DFT results

We ran HSE06 on Yb on Hf's site in amorphous HfO2 (mean over sites) (remark: this method missed its lab check; a learned potential made the glass) and found that its vertical charge transition level above the VBM, charge 0 to -1 is 2.42 eV, its E$_{CBM}$ − ε$_{vert}$(0→-1) is 3.17 eV, its vertical charge transition level above the VBM, charge -2 to -1 is 3.92 eV and its E$_{CBM}$ − ε$_{vert}$(-2→-1) is 1.69 eV.

We ran HSE06 on Tl$_{\mathrm{Si}}$ in a-Si$_{40}$N$_{40}$O$_{20}$ (at.%) (average over sites) (remark: this method missed its lab check in oxides; a learned potential made the glass; often inside a band) and found that its vertical charge transition level above the VBM, charge -1 to -2 is 5.31 eV and its E$_{CBM}$ − ε$_{vert}$(-1→-2) is -0.60 eV.